zircon-type YAsO4 (No. 141), point defect As_i, at the defect's most favorable μ limit | r²SCAN with HSE06 band edges | formation energy E_f of the defect with charge +2 for a Fermi level at the top of the valence band -1.40 eV | formation energy E_f of the defect with charge +1 for a Fermi level at the top of the valence band 1.30 eV | formation energy E_f of the defect with charge 0 for a Fermi level at the top of the valence band 5.09 eV | formation energy E_f of the defect with charge -1 for a Fermi level at the top of the valence band 9.82 eV | formation energy E_f of the defect with charge -2 for a Fermi level at the top of the valence band 15.10 eV | formation energy E_f of the defect with charge -3 for a Fermi level at the top of the valence band 20.17 eV